DFT (r2SCAN) run on CaMg2Cu4 (I4/mmm) finished: width of hyperbolic range = 0.00 eV, mean interband ε2 from 800 to 2500 nm = 44
r²SCAN+U run on Sr₂V(BO₃)₂ (R-3m) finished: field gradient Vzz (O) = -6.32 ×10²¹ V/m², field gradient's asymmetry (O) = 0.61, quadrupole coupling size (O) = 3.91 MHz, highest NQR line (O) = 1.10 MHz
DFT (r2SCAN) run on CuMnSe₄ (copper manganese selenide) (P2₁/c) finished: quadrupole coupling size (Mn) = 6.71 MHz, highest NQR line (Mn) = 1.80 MHz
r²SCAN+U run on SrNiP2O7 (P21/c) finished: quadrupole coupling size (Ni) = 28.6 MHz, highest NQR line (Ni) = 14.9 MHz
r²SCAN, with independent particles run on HfTaCN (P4/mmm) finished: film's extinction coefficient k at 193 nm = 1.76, film's refractive index n at 193 nm = 2.18
r²SCAN + spin-orbit coupling run on V-Ru-Ga compound V₂RuGa (Immm) finished: magnetic anisotropy constant = 0.37 MJ/m³, magnetic anisotropy energy = 0.063 meV per magnetic atom
hybrid DFT (HSE06) run on Ag2Mg5Cd3I18 (P1) finished: computed least direct gap = 3.23 eV
DFT (r2SCAN) run on BaSr₃Be₄F₁₆ (barium strontium beryllium fluoride) (Pm) finished: density = 4.10 g/cm³, energy above competing phases = 13 meV/atom, cohesive energy = 5.45 eV/atom
DFT (r2SCAN) run on Rh-Au-In compound Rh₂AuIn₂ (P4/mbm) finished: plasma frequency = 4.32 eV, rms Fermi velocity = 5.65 ×10⁵ m/s, resistivity times mean free path = 15.8 ×10⁻¹⁶ Ω m², lowest plasma frequency = 4.23 eV, highest plasma frequency = 4.50 eV, resistivity times mean free path along best axis = 14.4 ×10⁻¹⁶ Ω m²
DFT (r2SCAN) run on Ho-Mg-Sn compound HoMgSn (I4/mmm) finished: volume = 25.1 Å³ per atom
DFT (r2SCAN) run on Mn₅Ge₃ (manganese germanide) (P6₃/mcm) finished: rms displacement along one axis at 0 K (Mn) = 0.044 Å, rms displacement along one axis at 0 K (Ge) = 0.039 Å
DFT (r2SCAN) run on Rb₄Hf₅O₁₂ (rubidium hafnium oxide) (P-3m1) finished: energy above hull = 0.0 meV/atom, cohesive energy = 6.47 eV/atom, density = 7.69 g/cm³, formation energy with spin-orbit coupling = -3.189 eV/atom